compound; symmetry; functional; vibrational entropy (50 K) [J/(mol K)]; vibrational entropy (100 K) [J/(mol K)]; vibrational entropy (200 K) [J/(mol K)]; vibrational entropy (298 K) [J/(mol K)]; vibrational entropy (600 K) [J/(mol K)]; vibrational entropy (1000 K) [J/(mol K)]
MoRu3; Pmm2; DFT-r2SCAN; 6.0; 32.4; 84.0; 120.0; 187.2; 238.0
layered lithium niobite (LiNbO2); -; DFT-r2SCAN; 1.2; 7.2; 32.0; 58.0; 117.2; 165.6